{"formula": "α-TeO2", "sg": "#92", "xc": "DFT (r2SCAN)", "vibrational entropy S_vib at T = 50 K [J/(mol K)]": 6.9, "vibrational entropy S_vib at T = 100 K [J/(mol K)]": 21.3, "vibrational entropy S_vib at T = 200 K [J/(mol K)]": 48.6, "vibrational entropy S_vib at T = 298 K [J/(mol K)]": 70.5, "vibrational entropy S_vib at T = 600 K [J/(mol K)]": 116.4, "vibrational entropy S_vib at T = 1000 K [J/(mol K)]": 153.0, "experimental value": "standard entropy 16.99 cal/(mol K) (298 K)"}
{"formula": "Ba3Ir2H12", "sg": "P-3m1", "xc": "DFT (r2SCAN)", "vibrational entropy S_vib at T = 50 K [J/(mol K)]": 54, "vibrational entropy S_vib at T = 100 K [J/(mol K)]": 122, "vibrational entropy S_vib at T = 200 K [J/(mol K)]": 214, "vibrational entropy S_vib at T = 298 K [J/(mol K)]": 286, "vibrational entropy S_vib at T = 600 K [J/(mol K)]": 462, "vibrational entropy S_vib at T = 1000 K [J/(mol K)]": 632}
{"formula": "BiVO(PO4)", "sg": "#2", "xc": "r2SCAN+U", "vibrational entropy S_vib at T = 50 K [J/(mol K)]": 12.8, "vibrational entropy S_vib at T = 100 K [J/(mol K)]": 40.8, "vibrational entropy S_vib at T = 200 K [J/(mol K)]": 100.0, "vibrational entropy S_vib at T = 298 K [J/(mol K)]": 150.4, "vibrational entropy S_vib at T = 600 K [J/(mol K)]": 263.2, "vibrational entropy S_vib at T = 1000 K [J/(mol K)]": 357.6}
{"formula": "intermetallic Y2CoIn8", "sg": "#123", "xc": "DFT (r2SCAN)", "vibrational entropy S_vib at T = 50 K [J/(mol K)]": 68, "vibrational entropy S_vib at T = 100 K [J/(mol K)]": 190, "vibrational entropy S_vib at T = 200 K [J/(mol K)]": 358, "vibrational entropy S_vib at T = 298 K [J/(mol K)]": 463, "vibrational entropy S_vib at T = 600 K [J/(mol K)]": 651, "vibrational entropy S_vib at T = 1000 K [J/(mol K)]": 791}
{"formula": "Ag2CuTaTe4 (silver copper tantalum telluride)", "sg": "#111", "xc": "r2SCAN+rVV10", "vibrational entropy S_vib at T = 50 K [J/(mol K)]": 66.4, "vibrational entropy S_vib at T = 100 K [J/(mol K)]": 152.0, "vibrational entropy S_vib at T = 200 K [J/(mol K)]": 270.4, "vibrational entropy S_vib at T = 298 K [J/(mol K)]": 346.4, "vibrational entropy S_vib at T = 600 K [J/(mol K)]": 483.2, "vibrational entropy S_vib at T = 1000 K [J/(mol K)]": 584.8}
{"formula": "MnIn2SeS3", "sg": "P1", "xc": "r2SCAN+rVV10", "vibrational entropy S_vib at T = 50 K [J/(mol K)]": 35.7, "vibrational entropy S_vib at T = 100 K [J/(mol K)]": 89.6, "vibrational entropy S_vib at T = 200 K [J/(mol K)]": 177.8, "vibrational entropy S_vib at T = 298 K [J/(mol K)]": 239.4, "vibrational entropy S_vib at T = 600 K [J/(mol K)]": 356.3, "vibrational entropy S_vib at T = 1000 K [J/(mol K)]": 443.8}
{"formula": "ScIn(PO4)2", "sg": "#119", "xc": "DFT (r2SCAN)", "vibrational entropy S_vib at T = 50 K [J/(mol K)]": 7, "vibrational entropy S_vib at T = 100 K [J/(mol K)]": 36, "vibrational entropy S_vib at T = 200 K [J/(mol K)]": 113, "vibrational entropy S_vib at T = 298 K [J/(mol K)]": 181, "vibrational entropy S_vib at T = 600 K [J/(mol K)]": 342, "vibrational entropy S_vib at T = 1000 K [J/(mol K)]": 481}
{"formula": "CsSO3F", "sg": "#14", "xc": "DFT (r2SCAN)", "vibrational entropy S_vib at T = 50 K [J/(mol K)]": 40.2, "vibrational entropy S_vib at T = 100 K [J/(mol K)]": 83.4, "vibrational entropy S_vib at T = 200 K [J/(mol K)]": 138.6, "vibrational entropy S_vib at T = 298 K [J/(mol K)]": 178.2, "vibrational entropy S_vib at T = 600 K [J/(mol K)]": 261.6, "vibrational entropy S_vib at T = 1000 K [J/(mol K)]": 331.8}
{"formula": "SrMnO3 (strontium manganese oxide)", "sg": "#221", "xc": "r2SCAN+U", "vibrational entropy S_vib at T = 50 K [J/(mol K)]": 4.0, "vibrational entropy S_vib at T = 100 K [J/(mol K)]": 22.0, "vibrational entropy S_vib at T = 200 K [J/(mol K)]": 64.5, "vibrational entropy S_vib at T = 298 K [J/(mol K)]": 100.5, "vibrational entropy S_vib at T = 600 K [J/(mol K)]": 177.5, "vibrational entropy S_vib at T = 1000 K [J/(mol K)]": 238.5}
{"formula": "BaO (barium oxide)", "sg": "#194", "xc": "DFT (r2SCAN)", "vibrational entropy S_vib at T = 50 K [J/(mol K)]": 8.8, "vibrational entropy S_vib at T = 100 K [J/(mol K)]": 25.6, "vibrational entropy S_vib at T = 200 K [J/(mol K)]": 52.2, "vibrational entropy S_vib at T = 298 K [J/(mol K)]": 70.4, "vibrational entropy S_vib at T = 600 K [J/(mol K)]": 104.0, "vibrational entropy S_vib at T = 1000 K [J/(mol K)]": 129.2, "experimental value": "BaO (Fm-3m): standard entropy 72 J/(mol K) (298.15 K)"}
{"formula": "Sr2CuRhO5 (strontium copper rhodium oxide)", "sg": "#36", "xc": "DFT (r2SCAN)", "vibrational entropy S_vib at T = 50 K [J/(mol K)]": 16.2, "vibrational entropy S_vib at T = 100 K [J/(mol K)]": 56.7, "vibrational entropy S_vib at T = 200 K [J/(mol K)]": 139.5, "vibrational entropy S_vib at T = 298 K [J/(mol K)]": 207.0, "vibrational entropy S_vib at T = 600 K [J/(mol K)]": 347.4, "vibrational entropy S_vib at T = 1000 K [J/(mol K)]": 459.0}
{"formula": "La2InSbO7", "sg": "#74", "xc": "DFT (r2SCAN)", "vibrational entropy S_vib at T = 50 K [J/(mol K)]": 16, "vibrational entropy S_vib at T = 100 K [J/(mol K)]": 62, "vibrational entropy S_vib at T = 200 K [J/(mol K)]": 157, "vibrational entropy S_vib at T = 298 K [J/(mol K)]": 238, "vibrational entropy S_vib at T = 600 K [J/(mol K)]": 407, "vibrational entropy S_vib at T = 1000 K [J/(mol K)]": 541}
{"formula": "CaHfSi2O7", "sg": "#5", "xc": "DFT (r2SCAN)", "vibrational entropy S_vib at T = 50 K [J/(mol K)]": 11, "vibrational entropy S_vib at T = 100 K [J/(mol K)]": 44, "vibrational entropy S_vib at T = 200 K [J/(mol K)]": 117, "vibrational entropy S_vib at T = 298 K [J/(mol K)]": 182, "vibrational entropy S_vib at T = 600 K [J/(mol K)]": 332, "vibrational entropy S_vib at T = 1000 K [J/(mol K)]": 462}
{"formula": "Ba5Nb3O3F20", "sg": "P63/m", "xc": "DFT (r2SCAN)", "vibrational entropy S_vib at T = 50 K [J/(mol K)]": 96, "vibrational entropy S_vib at T = 100 K [J/(mol K)]": 279, "vibrational entropy S_vib at T = 200 K [J/(mol K)]": 601, "vibrational entropy S_vib at T = 298 K [J/(mol K)]": 849, "vibrational entropy S_vib at T = 600 K [J/(mol K)]": 1339, "vibrational entropy S_vib at T = 1000 K [J/(mol K)]": 1724}
{"formula": "Ba7Br2Cl12", "sg": "P-6", "xc": "r2SCAN+rVV10", "vibrational entropy S_vib at T = 50 K [J/(mol K)]": 151, "vibrational entropy S_vib at T = 100 K [J/(mol K)]": 374, "vibrational entropy S_vib at T = 200 K [J/(mol K)]": 687, "vibrational entropy S_vib at T = 298 K [J/(mol K)]": 884, "vibrational entropy S_vib at T = 600 K [J/(mol K)]": 1243, "vibrational entropy S_vib at T = 1000 K [J/(mol K)]": 1510}
{"formula": "NbIrS4 (niobium iridium sulfide)", "sg": "#31", "xc": "r2SCAN+rVV10", "vibrational entropy S_vib at T = 50 K [J/(mol K)]": 10.8, "vibrational entropy S_vib at T = 100 K [J/(mol K)]": 37.2, "vibrational entropy S_vib at T = 200 K [J/(mol K)]": 97.8, "vibrational entropy S_vib at T = 298 K [J/(mol K)]": 146.4, "vibrational entropy S_vib at T = 600 K [J/(mol K)]": 243.6, "vibrational entropy S_vib at T = 1000 K [J/(mol K)]": 318.0}